Within DFT-r2SCAN, Am2BrF4 (space group R-3m) is found to have a spontaneous magnetization of 1.25 T and a spin polarization at the Fermi level of 100 %. Fe6CrV (space group #200) was studied in DFT-r2SCAN, where its spontaneous magnetization equals 1.33 T and its spin polarization at the Fermi level equals 29 %. Within DFT-r2SCAN, Mn2NiPt8 (space group C2/m) is found to have a spontaneous magnetization of 0.11 T and a spin polarization at the Fermi level of -18 %. Within r2SCAN+U, Cr3CuO8 (space group #12) is found to have a spontaneous magnetization of 0.25 T. Within r2SCAN+rVV10, InIrBa2 (space group #8) is found to have a spontaneous magnetization of 0.025 T and a spin polarization at the Fermi level of 2 %. Within DFT-r2SCAN, Zn3Sc2La (space group #123) is found to have a spontaneous magnetization of 0.045 T and a spin polarization at the Fermi level of 7 %. Within DFT-r2SCAN, Sr3HfRuO7 (space group I4mm) is found to have a spontaneous magnetization of 0.15 T and a spin polarization at the Fermi level of -92 %. Within r2SCAN+rVV10, VTl4Se4 (space group #121) is found to have a spontaneous magnetization of 0.038 T and a spin polarization at the Fermi level of 100 %.